Calculated properties

crystal, space group, functional, states at the Fermi level per eV per atom of its element (Ca 3d), states at the Fermi level per eV per atom of its element (Ir 5d), states at the Fermi level per eV per atom of its element (In 5s), states at the Fermi level per eV per atom of its element (In 5p)
In6IrCa, #123, r²SCAN, 0.24, 0.37, 0.047, 0.31